{"formula": "tetragonal Ru7Ge2Si5", "sg": "P4/mmm, tetragonal", "xc": "r2SCAN+rVV10", "N(E) within ~0.4 eV of EF [states/eV per atom]": 0.157}
{"formula": "orthorhombic Y2Pd4CuGa3", "sg": "C222, orthorhombic", "xc": "TM", "N(E) within ~0.4 eV of EF [states/eV per atom]": 0.526}